Simulation summary

CuBSe2 (Pna21) by r2SCAN meta-GGA -> G 56 GPa, Young's modulus 140 GPa
CuNiMg4 (P4/mcc) by r2SCAN meta-GGA -> G 30.5 GPa, Young's modulus 78.8 GPa, Poisson's coefficient ν 0.29, volumetric mass density 3.50 g/cc, inverse volume compressibility 63.1 GPa, universal anisotropy factor AU 0.76
ZnH4C4O4 (C2/c) by r²SCAN+rVV10 -> G 12 GPa, Young's modulus 32 GPa
CrBiAsO6 (C2) by r²SCAN+U -> G 62.7 GPa, Young's modulus 166 GPa, Poisson's coefficient ν 0.32, volumetric mass density 6.72 g/cc, inverse volume compressibility 151 GPa, universal anisotropy factor AU 2.4